Simulation summary

According to DFT-r2SCAN, IrFeTiHf (space group #216) has a states at the Fermi level per eV per atom of its element (Hf 5d) of 0.34, a states at the Fermi level per eV per atom of its element (Ti 3d) of 0.47, a states at the Fermi level per eV per atom of its element (Fe 3d) of 0.32 and a states at the Fermi level per eV per atom of its element (Ir 5d) of 0.11.
According to r2SCAN+D4, C₅H₁₀CdN₄O₄S₂ (space group #19) (remark: doubtful: the cell isn't fully relaxed) has a computed smallest direct gap of 4.393 eV.